Crystal & Space group & System & Functional & Result \\
\hline
Ga3Ca3SbSi2O14 & P321 & - & r2SCAN & volume 12 Å³ per atom \\
Na3Br2Cl & Immm & - & r2SCAN+rVV10 & electrons per atom (filled shells, Br 4p) 5.7; band centre from the valence band top (filled shells, Br 4p) -0.86 eV; electrons per atom (filled shells, Cl 3p) 5.8; band centre from the valence band top (filled shells, Cl 3p) -1.38 eV \\
C14H6Ag2N2NiO10 & P-1 & - & r2SCAN+rVV10 & bulk over shear modulus 2.45; longitudinal sound speed 3.96 km/s; transverse sound speed 2.04 km/s; mean sound speed 2.28 km/s; Debye temperature 311 K; minimum lattice thermal conductivity 0.94 W/(m K) \\
InY3N & Pm-3m & - & PBEsol & density of states within about 0.2 eV of the Fermi level 0.379 states/eV per atom; shear modulus (Hill average) 70.08 GPa; Young's modulus (Hill average) 168.5 GPa; elastic constant C11 193.6 GPa; elastic constant C12 44.70 GPa; elastic constant C44 67.30 GPa \\
Li(110)/V-terminated V2AlC(0001) & - & - & r2SCAN+rVV10 & work of separation 2.23 J/m²; work of adhesion (at most twice the metal's surface energy) 1.10 J/m²; contact angle 0 degrees; spacing 2.43 Å \\
PrP5 (praseodymium pentaphosphide) & P2_1/m & conduction-band electrons & HSE06 & Seebeck coefficient at 300 K (doping 1e+18 per cm³) -410 μV/K; Seebeck coefficient at 300 K (doping 1e+19 per cm³) -217 μV/K; Seebeck coefficient at 300 K (doping 1e+20 per cm³) -66 μV/K \\
Pt6ZnGa8 & R-3 & - & r2SCAN & absorption of a small sphere in water (400 to 700 nm) 15 μm²/μm³; absorption of a small sphere in water (700 to 1350 nm) 8.2 μm²/μm³ \\
InY2Ca & P4/mmm & - & r2SCAN & resistivity times mean free path along worst axis 53.2 ×10⁻¹⁶ Ω m² \\